When ZrMoC2 (P63/mmc, #194) is calculated with PBEsol+DMFT, the Sommerfeld coefficient γ is 0.340 mJ/(mol K²).
When Ta2FeCu (P4/mmm, #123) (same cell size and shape as Hf2FeCu) is calculated with PBEsol+DMFT, the Sommerfeld coefficient γ is 22.048 mJ/(mol K²).
When NbVCu8 (Cmmm) is calculated with PBEsol+DMFT, the Sommerfeld coefficient γ is 14.83 mJ/(mol K²).
We ran PBEsol+DMFT on Sc2Co2Zn (Immm) and found that its Sommerfeld coefficient γ is 12.940 mJ/(mol K²).
We ran PBEsol+DMFT on RuAg2Cu3 (P3m1, #156) and found that its Sommerfeld coefficient γ is 13.746 mJ/(mol K²).
We ran PBEsol+DMFT on MoAl4 (I4/m) and found that its Sommerfeld coefficient γ is 7.980 mJ/(mol K²).
We ran PBEsol+DMFT on AuCd-type MoPt and found that its Sommerfeld coefficient γ is 4.048 mJ/(mol K²).
When a (100) surface slab of RhPdAs (~8 Å thick, indexed on the ordered crystal's axes, outermost Rh replaced by Ir) is calculated with PBEsol+DMFT, the Sommerfeld coefficient γ is 3.021 mJ/(mol K²).
We ran PBEsol+DMFT on CrFeSiGe (P4/nmm, #129) (1:1 superlattice) and found that its Sommerfeld coefficient γ is 22.912 mJ/(mol K²).
When Ru3Pd3Al5Sn (Cmm2, #35) (ε_biax = +0.5% in the (001) plane) is calculated with PBEsol+DMFT, the Sommerfeld coefficient γ is 6.12 mJ/(mol K²).
When Bf-TiB is calculated with PBEsol+DMFT, the Sommerfeld coefficient γ is 2.690 mJ/(mol K²). When TiB (Pnma) is measured, the Sommerfeld coefficient is 2.96 mJ/(mol K²).
We ran PBEsol+DMFT on the (0001) surface of Rh2NiAl4 (R-3m) (13.3 Å film) and found that its Sommerfeld coefficient γ is 5.418 mJ/(mol K²).
When TbCo2B2 (I4/mmm, #139) is calculated with PBEsol+DMFT (remark: not the ground state), the Sommerfeld coefficient γ is 3.960 mJ/(mol K²).
We ran PBEsol+DMFT on Ba2Cu3O5 (Cmmm, #65) and found that its Sommerfeld coefficient γ is 11.57 mJ/(mol K²).
When the (10-10) face of Mn3Ga (P63/mmc, #194) (d_slab = 4.4 Å) is calculated with PBEsol+DMFT (remark: not the ground state), the Sommerfeld coefficient γ is 64.00 mJ/(mol K²).
We ran PBEsol+DMFT on ScRuCoIn (F-43m) and found that its Sommerfeld coefficient γ is 13.176 mJ/(mol K²).